Calculated properties

Q: What does MPB, on r2SCAN with the gap of HSE06 give for YAlSe₃ in Pnma?
A: The minimum waveguide pitch (two guides, λ = 1550 nm) is 1195 nm.